| compound | symmetry | method | remark | result |
|---|---|---|---|---|
| Sr2CoPdO6 | P-1, #2 | r2SCAN+U | - | 11 component of the elastic stiffness tensor in Voigt notation 194 GPa; 12 component of the elastic stiffness tensor in Voigt notation 81.9 GPa; 13 component of the elastic stiffness tensor in Voigt notation 75.6 GPa; 22 component of the elastic stiffness tensor in Voigt notation 167 GPa; 23 component of the elastic stiffness tensor in Voigt notation 86.1 GPa; 33 component of the elastic stiffness tensor in Voigt notation 242 GPa |
| Co3PdPt4 | Cmmm, #65 | r²SCAN | - | 11 component of the elastic stiffness tensor in Voigt notation 296 GPa; 12 component of the elastic stiffness tensor in Voigt notation 166 GPa; 13 component of the elastic stiffness tensor in Voigt notation 172 GPa; 22 component of the elastic stiffness tensor in Voigt notation 294 GPa; 23 component of the elastic stiffness tensor in Voigt notation 179 GPa; 33 component of the elastic stiffness tensor in Voigt notation 304 GPa |
| Zr4InSnC2 | P-6m2, #187 | r²SCAN | - | 11 component of the elastic stiffness tensor in Voigt notation 257 GPa; 12 component of the elastic stiffness tensor in Voigt notation 71.7 GPa; 13 component of the elastic stiffness tensor in Voigt notation 71.7 GPa; 33 component of the elastic stiffness tensor in Voigt notation 243 GPa; 44 component of the elastic stiffness tensor in Voigt notation 87.6 GPa |
| B-type Er2SiO5 | - | r²SCAN | - | 44 component of the elastic stiffness tensor in Voigt notation 63.9 GPa; 55 component of the elastic stiffness tensor in Voigt notation 85.0 GPa; 66 component of the elastic stiffness tensor in Voigt notation 53.9 GPa; 15 component of the elastic stiffness tensor in Voigt notation -14.3 GPa; 25 component of the elastic stiffness tensor in Voigt notation -3.4 GPa; 35 component of the elastic stiffness tensor in Voigt notation 25.7 GPa |
| Co(SO4)2 | P1, #1 | r2SCAN+U | - | 24 component of the elastic stiffness tensor in Voigt notation -1.5 GPa; 25 component of the elastic stiffness tensor in Voigt notation -6.1 GPa; 26 component of the elastic stiffness tensor in Voigt notation -1.2 GPa; 34 component of the elastic stiffness tensor in Voigt notation 7.4 GPa; 35 component of the elastic stiffness tensor in Voigt notation -4.6 GPa; 36 component of the elastic stiffness tensor in Voigt notation -2.7 GPa |
| HfZr4Ru | C2/m | r²SCAN | - | 11 component of the elastic stiffness tensor in Voigt notation 222 GPa; 12 component of the elastic stiffness tensor in Voigt notation 80.8 GPa; 13 component of the elastic stiffness tensor in Voigt notation 57.7 GPa; 22 component of the elastic stiffness tensor in Voigt notation 189 GPa; 23 component of the elastic stiffness tensor in Voigt notation 84.3 GPa; 33 component of the elastic stiffness tensor in Voigt notation 185 GPa |
| CaNi3AlB | P6/mmm | r²SCAN | - | 11 component of the elastic stiffness tensor in Voigt notation 202 GPa; 12 component of the elastic stiffness tensor in Voigt notation 108 GPa; 13 component of the elastic stiffness tensor in Voigt notation 77.2 GPa; 33 component of the elastic stiffness tensor in Voigt notation 302 GPa; 44 component of the elastic stiffness tensor in Voigt notation 74.1 GPa |
| La2Rh2Ga | C2/c, #15 | r²SCAN | - | 11 component of the elastic stiffness tensor in Voigt notation 115 GPa; 12 component of the elastic stiffness tensor in Voigt notation 75.6 GPa; 13 component of the elastic stiffness tensor in Voigt notation 68.2 GPa; 22 component of the elastic stiffness tensor in Voigt notation 112 GPa; 23 component of the elastic stiffness tensor in Voigt notation 87.9 GPa; 33 component of the elastic stiffness tensor in Voigt notation 122 GPa |
| C20H30N2O6P2 | P-1, #2 | r2SCAN+rVV10 | - | 24 component of the elastic stiffness tensor in Voigt notation 7.6 GPa; 25 component of the elastic stiffness tensor in Voigt notation 0.9 GPa; 26 component of the elastic stiffness tensor in Voigt notation 0.0 GPa; 34 component of the elastic stiffness tensor in Voigt notation 6.1 GPa; 35 component of the elastic stiffness tensor in Voigt notation 0.5 GPa; 36 component of the elastic stiffness tensor in Voigt notation 2.2 GPa |
| La5Co2Al2 | Pbam, #55 | r²SCAN | - | 11 component of the elastic stiffness tensor in Voigt notation 60.7 GPa; 12 component of the elastic stiffness tensor in Voigt notation 33.1 GPa; 13 component of the elastic stiffness tensor in Voigt notation 36.2 GPa; 22 component of the elastic stiffness tensor in Voigt notation 74.6 GPa; 23 component of the elastic stiffness tensor in Voigt notation 37.3 GPa; 33 component of the elastic stiffness tensor in Voigt notation 102 GPa |
| C4H3NO3 | P21/c, #14 | r2SCAN+rVV10 | - | 46 component of the elastic stiffness tensor in Voigt notation 5.1 GPa |
| CrTiV2O6 | R3, #146 | r2SCAN+U | - | 11 component of the elastic stiffness tensor in Voigt notation 340 GPa; 12 component of the elastic stiffness tensor in Voigt notation 156 GPa; 13 component of the elastic stiffness tensor in Voigt notation 158 GPa; 33 component of the elastic stiffness tensor in Voigt notation 324 GPa; 44 component of the elastic stiffness tensor in Voigt notation 91.4 GPa; 14 component of the elastic stiffness tensor in Voigt notation -6.5 GPa |
| MgGaAlO4 | P4122, #91 | r²SCAN | - | 11 component of the elastic stiffness tensor in Voigt notation 374 GPa; 12 component of the elastic stiffness tensor in Voigt notation 91.0 GPa; 13 component of the elastic stiffness tensor in Voigt notation 149 GPa; 33 component of the elastic stiffness tensor in Voigt notation 316 GPa; 44 component of the elastic stiffness tensor in Voigt notation 143 GPa; 66 component of the elastic stiffness tensor in Voigt notation 83.9 GPa |
| Mg2TaVO6 | R3, #146 | r2SCAN+U and HSE06 | - | 11 component of the elastic stiffness tensor in Voigt notation 328 GPa; 12 component of the elastic stiffness tensor in Voigt notation 138 GPa; 13 component of the elastic stiffness tensor in Voigt notation 117 GPa; 33 component of the elastic stiffness tensor in Voigt notation 307 GPa; 44 component of the elastic stiffness tensor in Voigt notation 75.6 GPa; 14 component of the elastic stiffness tensor in Voigt notation 8.4 GPa |
| TaV3Mo8 | Cmmm, #65 | r²SCAN | - | 44 component of the elastic stiffness tensor in Voigt notation 91.7 GPa; 55 component of the elastic stiffness tensor in Voigt notation 139 GPa; 66 component of the elastic stiffness tensor in Voigt notation 64.8 GPa |
| BaMg2Al2N4 | Cm | r²SCAN | - | 11 component of the elastic stiffness tensor in Voigt notation 235 GPa; 12 component of the elastic stiffness tensor in Voigt notation 87.2 GPa; 13 component of the elastic stiffness tensor in Voigt notation 73.7 GPa; 22 component of the elastic stiffness tensor in Voigt notation 272 GPa; 23 component of the elastic stiffness tensor in Voigt notation 89.1 GPa; 33 component of the elastic stiffness tensor in Voigt notation 228 GPa |
| Mg2ZrCo | P4mm, #99 | r²SCAN | - | 11 component of the elastic stiffness tensor in Voigt notation 131 GPa; 12 component of the elastic stiffness tensor in Voigt notation 34.7 GPa; 13 component of the elastic stiffness tensor in Voigt notation 39.7 GPa; 33 component of the elastic stiffness tensor in Voigt notation 85.4 GPa; 44 component of the elastic stiffness tensor in Voigt notation 58.4 GPa; 66 component of the elastic stiffness tensor in Voigt notation 44.2 GPa |
| ordered SnSe0.5S1.5 | Cm, #8 | r2SCAN+rVV10 | - | 11 component of the elastic stiffness tensor in Voigt notation 33.5 GPa; 12 component of the elastic stiffness tensor in Voigt notation 15.8 GPa; 13 component of the elastic stiffness tensor in Voigt notation 28.3 GPa; 22 component of the elastic stiffness tensor in Voigt notation 128 GPa; 23 component of the elastic stiffness tensor in Voigt notation 30.1 GPa; 33 component of the elastic stiffness tensor in Voigt notation 88.7 GPa |
| Rb3Ce2SnS6 | C2/m | r2SCAN+rVV10 | - | 46 component of the elastic stiffness tensor in Voigt notation 10.9 GPa |
| rock-salt AgF | Fm-3m | r²SCAN | elastically unstable | 11 component of the elastic stiffness tensor in Voigt notation 101 GPa; 12 component of the elastic stiffness tensor in Voigt notation 62.6 GPa; 44 component of the elastic stiffness tensor in Voigt notation -3.1 GPa |
| Na3DyCl6 | P21/c | r2SCAN+rVV10 | - | 44 component of the elastic stiffness tensor in Voigt notation 11.1 GPa; 55 component of the elastic stiffness tensor in Voigt notation 9.3 GPa; 66 component of the elastic stiffness tensor in Voigt notation 15.5 GPa; 15 component of the elastic stiffness tensor in Voigt notation -1.1 GPa; 25 component of the elastic stiffness tensor in Voigt notation 0.2 GPa; 35 component of the elastic stiffness tensor in Voigt notation 3.4 GPa |
| NiAgIn2 | Imm2 | r²SCAN | - | 11 component of the elastic stiffness tensor in Voigt notation 164 GPa; 12 component of the elastic stiffness tensor in Voigt notation 73.8 GPa; 13 component of the elastic stiffness tensor in Voigt notation 72.6 GPa; 22 component of the elastic stiffness tensor in Voigt notation 156 GPa; 23 component of the elastic stiffness tensor in Voigt notation 60.3 GPa; 33 component of the elastic stiffness tensor in Voigt notation 75.0 GPa |
| Y6Rh2C | P21/c | r²SCAN | - | 46 component of the elastic stiffness tensor in Voigt notation 0.1 GPa |
| Sr2Cu(SeO3)3 | P-1, #2 | r²SCAN | - | 45 component of the elastic stiffness tensor in Voigt notation -5.3 GPa; 46 component of the elastic stiffness tensor in Voigt notation -0.8 GPa; 56 component of the elastic stiffness tensor in Voigt notation -4.1 GPa |